crystal, symmetry, theory, unit cell volume (10 atoms) [Å³], volume per atom [Å³]
BiSc₂O₂, "I4/mmm, No. 139", r2SCAN+rVV10, 169.1, 16.91